Calculated properties

formula & symmetry & theory & remark & magnetic moment [μB/formula unit] \\
\hline
SrMnZrN3 & P21/m & DFT-r2SCAN & other calculations of this phase find no net moment & 2.57 \\
Mg2VO4 & I41/amd & PBE+U & - & 1.00 \\
FeCoB2 & P21/m & DFT-r2SCAN & - & 0.00 \\
Gd2Cu2GeSn & P-6m2 & DFT-HSE06 & another spin order may be lower & 14.21 \\
HfVSe3Te & Pm & r2SCAN+D3(BJ) & another spin order may be lower & 1.26 \\
RbCoMn2O4 & I-4 & DFT-r2SCAN & - & 6.0 \\
NaMnCrF6 & R3 & DFT-PBE & - & 8.00 \\
ZrV2NbN4 & P4/mmm & DFT-r2SCAN & not the ground state & 4.01 \\
FeRuP2 & P21/m & DFT-r2SCAN & - & 0.00 \\
Ag2ZnIn & Fm-3m & r2SCAN+rVV10 & - & 0.00 \\
PbFCl-type HoSF & - & PBEsol+SOC & other calculations of this phase find no net moment & 3.85 \\
Cu3Co4Ge2 & P-3m1 & DFT-r2SCAN & another spin order may be lower & 4.23 \\
SrMgZr2N4 & R-3m & DFT-r2SCAN & - & 0.00 \\
AsS2BrF6 & P1 & r2SCAN+D4 & - & 0.00 \\
MgCoTe3 & P21 & r2SCAN+rVV10 & the magnetic order is undecided & 0.98 \\
Sb2CoFeO6 & R3 & LDA+U & another spin order may be lower & 8.95 \\
C10H12Cl2CuN4O2 & P-1 & HSE06+D3(BJ) & other calculations of this phase find no net moment & 1.00 \\
Ni7Pd & Fm-3m & LAK & - & 6.07 \\
RbTlSn2Se6 & P1 & r2SCAN+rVV10 & - & 0.00 \\
Y4GeTe3 & Cmmm & DFT-r2SCAN & - & 0.00 \\
tetragonal bilayer strontium ruthenate & - & DFT-PBEsol & - & 3.45 \\
Y4HfCo5 & P4/mmm & DFT-r2SCAN & - & 0.00 \\
Sr2PO3N & C2/m & DFT-r2SCAN & - & 0.00 \\
Hf4OsCu3 & P4/mmm & DFT-PBE & - & 0.00 \\
DyAuIn & P-62m & DFT-r2SCAN & 4f moments left out & 0.00 \\
CaPd2Au3 & P6/mmm & DFT-r2SCAN & - & 0.00 \\
tribasic sodium phosphate & Cc & DFT-r2SCAN & - & 0.00 \\
Ca2Ru3O8 & C2/m & DFT-r2SCAN & other calculations of this phase find no net moment & 4.00 \\
neodymium ferroborate & R32 & r2SCAN+U & 4f moments left out & 0.00 \\
Zr3Fe8Si & R-3m & DFT-r2SCAN & - & 0.00 \\
FeBi2HfO6 & P21/c & AM05 & other calculations of this phase find no net moment & 4.0 \\
Rh3Ag4 & I4/mmm & DFT-r2SCAN & another spin order may be lower & 0.6 \\